Q: What does rev-vdW-DF2 give for GaAlNSb in R3m?
A: The unit cell volume (hexagonal axes) is 222.8 Å³ and the number of formula units Z is 3.

Task: estimate the r²SCAN result for MoRuGe4 in P2_1/m.
Answer: unit cell volume (Z = 2) 186.3 Å³ and volume per atom 15.52 Å³

Q: What does r²SCAN give for CrB-type YGe in Cmcm?
A: The unit cell volume (Z = 4) is 181.8 Å³ and the volume per atom is 22.73 Å³.

Task: estimate the HSE result for Pb4Hg2Se5Te in P-3m1.
Answer: unit cell volume 336.6 Å³ and number of formula units Z 1

Q: What does r²SCAN give for K3Tl3RuO8 in C2/m?
A: The unit cell volume (30 atoms) is 487.8 Å³ and the volume per atom is 16.26 Å³.

Q: What does r²SCAN give for Ni2VSi in I4/mmm?
A: The unit cell volume is 90.96 Å³ and the number of atoms in the cell is 8.

Q: What does BEEF-vdW give for Ca10CuAg in I4/mmm?
A: The unit cell volume (24 atoms) is 885.4 Å³.

Task: estimate the GGA-PBEsol result for rock-salt AgCl.
Answer: unit cell volume 161.4 Å³ and number of atoms in the cell 8

Task: estimate the vdW-DF result for CsBaIrH6 in F-43m.
Answer: unit cell volume 617.2 Å³ and number of atoms in the cell 36

Task: estimate the MACE-MPA-0 (machine-learned potential) result for Sc3RhIn2 in P4/mmm.
Answer: unit cell volume 124.2 Å³ and number of formula units Z 1

Q: What does MACE-MPA-0 (machine-learned potential) give for ZrTiFe2Ir2Ga2 in P-4m2?
A: The unit cell volume is 115.9 Å³ and the number of atoms in the cell is 8.

Q: What does r2SCAN+rVV10 give for Mg2GaPN4 in Pc?
A: The unit cell volume is 175.0 Å³ and the number of atoms in the cell is 16.